gadolinium gallium aluminum oxide GdGaAl$_{2}$O$_{6}$ (Cm, monoclinic) by MACE-MPA-0 (machine-learned potential) → unit cell volume 235.8 Å³, number of formula units Z 2
1T-TiS$_{2}$ by RPBE (remark: it relaxed far from the starting structure) → unit cell volume (Z = 1) 79.77 Å³, volume per atom 26.59 Å³
BaPdCuGa (R3m) by rev-vdW-DF2 → unit cell volume (hexagonal axes, 12 atoms) 283.8 Å³
Au$_{2}$In$_{2}$SeS$_{3}$ (C2, monoclinic) by DFT-PBEsol → unit cell volume 380.7 Å³, number of formula units Z 2
yttrium silver sulfide YAgS$_{4}$ (P4/nbm, tetragonal) by rev-vdW-DF2 → unit cell volume 233.6 Å³, number of formula units Z 2, volume per atom 19.47 Å³
tantalum silicide Ta$_{2}$Si (Fm-3m, cubic) by DFT-PBE → unit cell volume 221.0 Å³, number of formula units Z 4
barium magnesium tantalum oxide Ba$_{3}$MgTa$_{2}$O$_{9}$ (P-3m1, trigonal) by r²SCAN+D3 → unit cell volume (15 atoms) 203.6 Å³
HfTiFe$_{2}$Ir$_{2}$Ga$_{2}$ (P-4m2, tetragonal) by PET-OMat-S (machine-learned potential) → unit cell volume 113.4 Å³, number of formula units Z 1, volume per atom 14.17 Å³
ZnPd2O4 (I41/amd) by DFT-r2SCAN → unit cell volume (28 atoms) 327.6 Å³
Fe-Co-Ni compound FeCo$_{4}$Ni$_{4}$ (I4/mmm, tetragonal) by DFT-r2SCAN → unit cell volume 193.1 Å³, number of formula units Z 2
Fe-Co compound Fe$_{4}$Co (P-3m1, trigonal) by DFT-r2SCAN → unit cell volume 98.78 Å³, number of formula units Z 2
Ag$_{2}$TiSeTe$_{2}$ (Cmc2$_{1}$, orthorhombic) by r²SCAN+SOC → unit cell volume (24 atoms) 704.1 Å³
skutterudite CeRu4Sb12 by r²SCAN+D3 → unit cell volume (Z = 2) 798.3 Å³
magnesium gallium oxide MgGa$_{2}$O$_{4}$ (R-3m, rhombohedral) by DFT-HSE06 → unit cell volume (hexagonal axes) 240.9 Å³, number of atoms in the cell 21
Pr$_{2}$Ti$_{2}$O$_{5}$S$_{2}$ (I4/mmm, tetragonal) by DFT-PBEsol → unit cell volume 333.6 Å³, number of formula units Z 2
BaFeO3 (Pm-3m) by DFT-r2SCAN → unit cell volume 61.21 Å³, number of formula units Z 1
TmTl3 (Pm-3m) by DFT-r2SCAN → unit cell volume (4 atoms) 103.7 Å³, volume per atom 25.92 Å³
lanthanum bismuth vanadium oxide LaBiV$_{2}$O$_{8}$ (I-4m2, tetragonal) by DFT-HSE06 → unit cell volume (Z = 2) 353.3 Å³
Ru-Ag-Ni-Al compound Ru$_{2}$AgNiAl$_{4}$ (P4mm, tetragonal) by HSEsol → unit cell volume 106.7 Å³, number of formula units Z 1
NaEuPO4 (I-4) by DFT-r2SCAN → unit cell volume (Z = 2) 192.8 Å³
SrMg$_{2}$P$_{2}$O$_{8}$ (P-3, trigonal) by optB88-vdW → unit cell volume 187.4 Å³, number of formula units Z 1
hafnium arsenide HfAs$_{2}$ (Pnma, orthorhombic) by DFT-r2SCAN → unit cell volume 224.9 Å³, number of formula units Z 4
rock-salt InSe by DFT-PBE → unit cell volume (Z = 4) 208.0 Å³
copper oxide Cu$_{4}$O$_{3}$ (I4$_{1}$/amd, tetragonal) by vdW-DF2 → unit cell volume 372.4 Å³, number of atoms in the cell 28, volume per atom 13.30 Å³
mercury zinc cadmium telluride HgZnCd$_{2}$Te$_{4}$ (Pmm2, orthorhombic) by DFT-PBEsol → unit cell volume 260.5 Å³, number of formula units Z 1, volume per atom 32.56 Å³
Al$_{8}$C$_{2}$S$_{7}$O (Cm, monoclinic) by DFT-r2SCAN → unit cell volume 670.4 Å³, number of atoms in the cell 36
platinum indium gallium oxide PtIn$_{6}$Ga$_{2}$O$_{8}$ (Fm-3m, cubic) by DFT-r2SCAN → unit cell volume 1010 Å³, number of atoms in the cell 68
magnesium beryllium nitride MgBe$_{2}$N$_{2}$ (P6$_{3}$/mmc, hexagonal) by DFT-r2SCAN → unit cell volume 76.80 Å³, number of atoms in the cell 10
yttrium manganese iron silicide YMnFeSi$_{2}$ (I-4m2, tetragonal) by DFT-PBEsol → unit cell volume (10 atoms) 148.5 Å³
lanthanum yttrium indium oxide La$_{3}$YIn$_{4}$O$_{12}$ (Pm, monoclinic) by DFT-r2SCAN → unit cell volume (Z = 1) 275.9 Å³, volume per atom 13.80 Å³
Co-Hf-V compound Co$_{2}$HfV$_{2}$ (I4/mmm, tetragonal) by PET-OMat-S (machine-learned potential) → unit cell volume 146.2 Å³, number of atoms in the cell 10
defect chalcopyrite HgGa$_{2}$Se$_{4}$ by DFT-r2SCAN → unit cell volume (14 atoms) 366.3 Å³